First-principles data

At the r2SCAN level, BaSnF4 (Amm2) shows an elastic constant C44 of 20.7 GPa, an elastic constant C55 of 16.3 GPa and an elastic constant C66 of 16.4 GPa. According to r2SCAN, Ag2CdSiO4 (I-4) has an elastic constant C16 of 1.2 GPa. According to r2SCAN, CaZn6Ga6 (Immm) has an elastic constant C44 of 24.4 GPa, an elastic constant C55 of 13.2 GPa and an elastic constant C66 of 13.2 GPa. At the r2SCAN level, Al2CS (I-42d) shows an elastic constant C11 of 186 GPa, an elastic constant C12 of 85.0 GPa, an elastic constant C13 of 91.0 GPa, an elastic constant C33 of 182 GPa, an elastic constant C44 of 104 GPa and an elastic constant C66 of 93.6 GPa.